Calculations on Cs<sub>2</sub>CaZn<sub>2</sub>S<sub>4</sub> (space group C2/m) (uniaxial strain ε = +2% along [010]) with SevenNet-l3i5 (machine-learned potential) yield a strain-induced change in total energy of 1.528 meV atom⁻¹ and an applied uniaxial stress (σ > 0 for tension) of 0.872 GPa.

Calculations on TiNiSi-type TiPtGe (under +1.5% shear between [001] and [100]) with DFT-PBEsol yield a strain-induced change in total energy of 0.964 meV atom⁻¹ and a shear stress σ<sub>s</sub> of 1.340 GPa.

With MACE-MPA-0 (machine-learned potential), we obtain for MgInAlO<sub>4</sub> (space group R3m) (uniaxial strain ε = -1% along [0001]) a strain-induced change in total energy of 0.710 meV atom⁻¹ and an applied uniaxial stress (σ > 0 for tension) of -1.964 GPa.

With MS-PBEl, we obtain for Pb<sub>5</sub>SnS<sub>5</sub>Se (space group Pm) (uniaxial strain ε = +2% along [100]) a strain-induced change in total energy of 1.025 meV atom⁻¹ and an applied uniaxial stress (σ > 0 for tension) of 0.669 GPa.

With Stillinger-Weber (force field), we obtain for hawleyite (CdS) (uniaxial strain ε = -0.75% along [111]) a strain-induced change in total energy of 0.487 meV atom⁻¹ and an applied uniaxial stress (σ > 0 for tension) of -0.838 GPa.

With PET-OMAD-S (machine-learned potential), we obtain for Mo<sub>8</sub>Cr (space group I4/mmm) (+1% equibiaxial strain in (001)) a strain-induced change in total energy of 4.116 meV atom⁻¹ and a ⟨σ<sub>∥</sub>⟩ (tension positive) of 4.386 GPa.

With DFT-PBEsol, we obtain for CdHg<sub>4</sub>SeTe<sub>4</sub> (space group R3m) (+4.5% (11-20) biaxial strain, out-of-plane dimension fixed) a strain-induced change in total energy of 36.56 meV atom⁻¹ and a ⟨σ<sub>∥</sub>⟩ (tension positive) of 3.529 GPa.

With DFT (r2SCAN), we obtain for ordered Ga<sub>0.5</sub>Al<sub>0.5</sub>N (space group R3m) (+1% equibiaxial strain in (0001)) a strain-induced change in total energy of 3.165 meV atom⁻¹ and a ⟨σ<sub>∥</sub>⟩ (tension positive) of 4.774 GPa.